{"formula": "Fe3Ni", "sg": "Cmmm", "xc": "EAM (force field)", "V/N [Å³/atom]": 11.7}
{"formula": "ScNb2Zn", "sg": "P4/mmm", "xc": "HISS", "V/N [Å³/atom]": 18.1}
{"formula": "Ca2IrInN", "sg": "P4/mmm", "xc": "r²SCAN", "V/N [Å³/atom]": 19.9}
{"formula": "LaGe5", "sg": "Immm", "xc": "r²SCAN", "V/N [Å³/atom]": 21.2}
{"formula": "Sr3Sc2O6", "sg": "I4/mmm", "case": "(001)-plane biaxial strain: +1.2%", "xc": "vdW-DF3-opt1", "V/N [Å³/atom]": 15.0}
{"formula": "Ag2In", "sg": "Cmcm", "xc": "r²SCAN", "V/N [Å³/atom]": 18.9}
{"formula": "PdAg3", "sg": "I4/mmm", "xc": "r²SCAN", "V/N [Å³/atom]": 16.6}
{"formula": "NaAl2S3I", "sg": "Cm", "case": "(001)-plane biaxial strain: -1.5%", "xc": "PBEsol", "V/N [Å³/atom]": 25.6}
{"formula": "Sc3Ni2PdGa3", "sg": "P-62m", "xc": "r²SCAN", "V/N [Å³/atom]": 16.0}
{"formula": "Tl3RuBr6", "sg": "P2_1/c", "xc": "r2SCAN+rVV10", "V/N [Å³/atom]": 31.0}
{"formula": "BiSbTeSe2", "sg": "R3m", "xc": "optB86b-vdW", "V/N [Å³/atom]": 29.8}
{"formula": "LaRh3Ga2", "sg": "P6/mmm", "xc": "HSE06", "V/N [Å³/atom]": 17.4}